Mg2LaHgP3 (space group P6_3/mmc) / BEEF-vdW / incompressibility: 59 GPa
InAlAsBi (space group P-4m2) / PET-MAD-S 1.6 (machine-learned potential) / incompressibility: 49 GPa
YPtGe2 (space group Immm) / r²SCAN / incompressibility: 123 GPa
half-Heusler NbCoSb (space group F-43m) / r²SCAN / incompressibility: 168 GPa
SrFePdAs2 (space group I-4m2) / r²SCAN / incompressibility: 62 GPa
Be2SnGeP4 (space group I-4) / r²SCAN / incompressibility: 84 GPa
InAl2P2N (space group P3m1) / GGA-PBEsol / incompressibility: 96 GPa
CoIn8 (space group P-62m) / r²SCAN / incompressibility: 48 GPa
LaZrRh (space group P4/nmm) / r²SCAN+rVV10 / incompressibility: 90 GPa
Co3Ni (space group P6_3/mmc) / r²SCAN / incompressibility: 228 GPa
alpha-Al2O3 / RPBE / incompressibility: 219 GPa [measured: bulk modulus = 250 GPa (corundum)]
La5CuAg4 (space group P4/mmm) / r²SCAN / incompressibility: 55 GPa
Ir5Zn2GaAl2 (space group P4/mmm) / GGA-PBEsol / incompressibility: 244 GPa
CsKPtH2 (space group R3m) / SevenNet-l3i5 (machine-learned potential) / incompressibility: 14 GPa
Ti2NiAu (space group P4mm) / r²SCAN / incompressibility: 157 GPa
CrMnB2 (space group Amm2) / r²SCAN / incompressibility: 258 GPa
Ba7SrCu24O32 (space group Fmmm) / r²SCAN+U / incompressibility: 89 GPa
Ag2ZnSnSe3S (space group Cm) / r²SCAN+rVV10 / incompressibility: 58 GPa
DyZrP2 (space group R-3m) / r²SCAN / incompressibility: 117 GPa
CuAlF6 (space group R-3) / SevenNet-0 (machine-learned potential) / incompressibility: 32 GPa
Rb2NaInI4 (space group P2/m) / GGA-PBEsol / incompressibility: 14 GPa
monoclinic wolframite-type CuWO4 (space group P2/c) / r²SCAN / incompressibility: 145 GPa [measured: CuWO4 (P-1): bulk modulus = 139 GPa]
Na2Co(SeO4)2·2H2O (space group P-1) / r²SCAN+U / incompressibility: 48 GPa
NaAu3ZrSe4 (space group P-43m) / PET-OMat-S+D3(BJ) (machine-learned potential) / incompressibility: 43 GPa